First-principles data

With PBE, we obtain for CrN$_4$W$_3$ in R$\bar{3}$m a unit cell volume (hexagonal axes, 24 atoms) of 239.4 Å³ and a volume per atom of 9.974 Å³.